Computed values

orthorhombic Ca2AgBiS4 (space group No. 42), substitutional lanthanum on the calcium site; HSE; (+1/0) level relative to the valence band maximum: 1.31 eV; (+1/0) level's depth below the conduction band minimum: 0.00 eV
monoclinic Cu2ZnSiTe3S (space group No. 8), substitutional fluorine on the tellurium site, Wyckoff site 2a, x = 0.62, y = 0, z = 0.21; DD-RSH-CAM; (+1/0) level relative to the valence band maximum: 1.27 eV; (+1/0) level's depth below the conduction band minimum: 0.02 eV
monoclinic ordered ZrSe0.5S1.5 (space group No. 12), substitutional fluorine on the selenium site; DD-RSH-CAM; (+1/0) level relative to the valence band maximum: 1.49 eV; (+1/0) level's depth below the conduction band minimum: 0.01 eV
monoclinic Ca2PtSnO6 (space group No. 14), substitutional lanthanum on the calcium site; DD-RSH-CAM (remark: further charges may be stable); (+1/0) level relative to the valence band maximum: 3.06 eV; (+1/0) level's depth below the conduction band minimum: 0.64 eV
tetragonal Zn2SnSiP4 (space group No. 82), vacancy on the tin sublattice; r²SCAN with HSE06 band edges (remark: further charges may be stable); (-3/-4) level relative to the valence band maximum: 1.93 eV; (-3/-4) level's depth below the conduction band minimum: 0.02 eV
triclinic SrSc2(SeO3)4 (space group No. 2), strontium-on-scandium antisite, Wyckoff position 1e at (0.5, 0.5, 0); DD-RSH-CAM (remark: further charges may be stable); (0/-1) level relative to the valence band maximum: 1.65 eV; (0/-1) level's depth below the conduction band minimum: 5.78 eV
orthorhombic Dy2OS2 (space group No. 62), hydrogen interstitial; HSE (remark: 4f levels left out); (+1/-1) level relative to the valence band maximum: 2.09 eV; (+1/-1) level's depth below the conduction band minimum: 1.04 eV
cubic yttrium(III) oxide (space group No. 206), calcium–silicon complex (Ca(Y)–Si(Y)); r²SCAN (remark: the host may rearrange around Ca_Y–Si_Y(+2)); (+2/+1) level relative to the valence band maximum: 0.01 eV
Sb2AsS2 (space group C2/m), F on S's site, site 4i at 0.4 0 0.07; HSE (remark: further charges may be stable); (+1/0) level relative to the valence band maximum: 0.64 eV; (+1/0) level's depth below the conduction band minimum: 0.00 eV
orthorhombic SrS3 (strontium trisulfide) (space group No. 41), substitutional fluorine on the sulfur site, 8b position, fractional coordinates 0.14, 0.17, 0.64; r²SCAN+rVV10 with HSE06 band edges (remark: further charges may be stable); (0/-1) level relative to the valence band maximum: 0.21 eV; (0/-1) level's depth below the conduction band minimum: 1.81 eV
orthorhombic Ba2Si5N8 (space group No. 31), substitutional oxygen on the nitrogen site, Wyckoff site 2a, x = 0, y = 0.8, z = 0.84; HSE; (+1/0) level relative to the valence band maximum: 3.94 eV; (+1/0) level's depth below the conduction band minimum: 0.19 eV
Zn2SnSiAs4 (space group I-4), Al on Zn's site, site 2a at 0 0 0; HSE; (+1/0) level relative to the valence band maximum: 1.36 eV; (+1/0) level's depth below the conduction band minimum: 0.00 eV
O45.45Hf18.18Si18.18N18.18 glass, substitutional germanium on the silicon site, mean across sites; HSE (remark: this method failed its lab check in oxides; a learned potential made the glass); (0/-1) level relative to the valence band maximum: 3.77 eV; (0/-1) level's depth below the conduction band minimum: 0.62 eV; (-1/-2) level relative to the valence band maximum: 2.60 eV; (-1/-2) level's depth below the conduction band minimum: 1.79 eV; (0/-2) level relative to the valence band maximum: 3.18 eV; (0/-2) level's depth below the conduction band minimum: 1.20 eV
Si (elemental silicon), indium–chromium complex (In(Si)–Cr(i)); HSE; (+1/0) level relative to the valence band maximum: 0.33 eV; (+1/0) level's depth below the conduction band minimum: 0.81 eV
orthorhombic Ba2SrO3 (space group No. 71), vacancy on the oxygen sublattice, 4j site at (0.5, 0, 0.15); r²SCAN with HSE06 band edges (remark: further charges may be stable); (+2/+1) level relative to the valence band maximum: 2.21 eV; (+2/+1) level's depth below the conduction band minimum: 1.33 eV
barium tungsten oxide-II, substitutional carbon on the oxygen site, Wyckoff position 4e at (0.22, 0.73, 0.55); r²SCAN with HSE06 band edges (remark: further charges may be stable); (+4/+2) level relative to the valence band maximum: 2.50 eV; (+4/+2) level's depth below the conduction band minimum: 2.63 eV; (+2/+1) level relative to the valence band maximum: 2.58 eV; (+2/+1) level's depth below the conduction band minimum: 2.56 eV; (+1/0) level relative to the valence band maximum: 3.20 eV; (+1/0) level's depth below the conduction band minimum: 1.93 eV
tetragonal Zn2OS (space group No. 122), vacancy on the oxygen sublattice; HSE (remark: further charges may be stable); (+2/0) level relative to the valence band maximum: 1.36 eV; (+2/0) level's depth below the conduction band minimum: 1.20 eV
Bi2CuSbO6 (space group P21/c), Mg on Cu's site; HSE; (+1/-1) level relative to the valence band maximum: 1.92 eV; (+1/-1) level's depth below the conduction band minimum: 0.96 eV
Sr3SnAs4 (space group Pnma), Se on As's site, site 4c at 0.18 0.25 0.79; DD-RSH-CAM (remark: further charges may be stable); (+1/0) level relative to the valence band maximum: 1.17 eV; (+1/0) level's depth below the conduction band minimum: 0.01 eV
CuPt-ordered Ga0.5Al0.5As (space group No. 160), arsenic-on-gallium antisite; HSE; (+2/+1) level relative to the valence band maximum: 0.64 eV; (+2/+1) level's depth below the conduction band minimum: 1.07 eV; (+1/0) level relative to the valence band maximum: 1.02 eV; (+1/0) level's depth below the conduction band minimum: 0.70 eV
double perovskite Ba2YSbO6 (space group No. 225), substitutional tungsten on the antimony site; HSE; (+1/0) level relative to the valence band maximum: 3.73 eV; (+1/0) level's depth below the conduction band minimum: 1.99 eV; (0/-1) level relative to the valence band maximum: 4.36 eV; (0/-1) level's depth below the conduction band minimum: 1.36 eV
monoclinic La2Ti2SiO9 (space group No. 12), vacancy on the lanthanum sublattice, lattice site 4i, frac. coords [0.11, 0, 0.69]; r²SCAN with HSE06 band edges; (+2/-1) level relative to the valence band maximum: 1.51 eV; (+2/-1) level's depth below the conduction band minimum: 2.74 eV; (-1/-2) level relative to the valence band maximum: 1.55 eV; (-1/-2) level's depth below the conduction band minimum: 2.70 eV; (-2/-3) level relative to the valence band maximum: 1.67 eV; (-2/-3) level's depth below the conduction band minimum: 2.58 eV
K2AuP (space group Cmcm), Tm on Au's site; DD-RSH-CAM (remark: 4f levels left out); (+2/+1) level relative to the valence band maximum: 0.36 eV; (+2/+1) level's depth below the conduction band minimum: 1.58 eV; (+1/0) level relative to the valence band maximum: 0.96 eV; (+1/0) level's depth below the conduction band minimum: 0.98 eV
Sr2ZnBiP (space group P21/m), O on P's site; r²SCAN+rVV10 with HSE06 band edges; (+1/0) level relative to the valence band maximum: 0.41 eV; (+1/0) level's depth below the conduction band minimum: 0.42 eV; (0/-1) level relative to the valence band maximum: 0.60 eV; (0/-1) level's depth below the conduction band minimum: 0.23 eV